Computed values

formula	space group	theory	result
Ca5Te3	I4/mmm, #139	r2SCAN+rVV10	cell volume V (Z = 2) 577.9 Å³; volume per atom 36.12 Å³
KF	P63/mmc, #194	r2SCAN	cell volume V (4 atoms) 74.68 Å³
Ca6As2Cl3Br3	P-4m2, #115	SevenNet-0 (machine-learned potential)	cell volume V 404.2 Å³; number of formula units Z 1
Sc3Pt2In	P4/mmm	MS1	cell volume V (Z = 1) 116.6 Å³; volume per atom 19.43 Å³
BeMg3Se2Te2	R3m, #160	PET-OMat-S+D3(BJ) (machine-learned potential)	cell volume V (hexagonal axes) 635.8 Å³; number of formula units Z 3
Cu7Ag2	C2/m, #12	EAM (force field)	cell volume V (18 atoms) 235.7 Å³
ScYO3	R-3	SevenNet-0 (machine-learned potential)	cell volume V (hexagonal axes) 403.2 Å³; number of formula units Z 6
Ba2B6O13H4	P21, #4	LDA	cell volume V (50 atoms) 467.0 Å³
AlHf6As2	P-62m, #189	HISS	cell volume V (Z = 1) 174.8 Å³; volume per atom 19.43 Å³
VTaYLuO8	P2, #3	r2SCAN	cell volume V (12 atoms) 139.8 Å³
ordered Mg0.5Zn0.5Se	P-4m2, #115	r2SCAN	cell volume V 98.04 Å³; number of atoms in the cell 4
GaCo3	Pm-3m, #221	PBEsol	cell volume V 44.14 Å³; number of atoms in the cell 4
Mg4SSeTe2	P4mm, #99	PBE	cell volume V 186.2 Å³; number of formula units Z 1; volume per atom 23.28 Å³
GaPd3Ag3Sb	R3m, #160	PBE	cell volume V (hexagonal axes) 415.7 Å³; number of formula units Z 3
ScYTi2O6	P3m1, #156	r2SCAN	cell volume V 112.1 Å³; number of formula units Z 1
NaGeB6	Imma, #74	r2SCAN	cell volume V (Z = 8) 618.9 Å³
Sc4As3N	Pm-3m	r2SCAN-L	cell volume V 147.2 Å³; number of formula units Z 1
B19 PtTi	Pmma, #51	PBE	cell volume V (Z = 2) 62.63 Å³; volume per atom 15.66 Å³
In2AlP2Sb	Imm2	PBE+D3	cell volume V 322.8 Å³; number of formula units Z 2
Gd3BO3S3	P-1, #2	r2SCAN	cell volume V (Z = 2) 338.8 Å³; volume per atom 16.94 Å³
FeLi2O4	Fd-3m, #227	r2SCAN+rVV10	cell volume V 524.7 Å³; number of atoms in the cell 56
Sn2Ni	Fm-3m, #225	r2SCAN	cell volume V (Z = 4) 241.2 Å³
Ba3ScFe2O9	P-3m1	PBEsol	cell volume V 185.8 Å³; number of formula units Z 1
ZnTe	P-1, #2	bond-order (force field)	cell volume V 276.9 Å³; number of formula units Z 4; volume per atom 34.62 Å³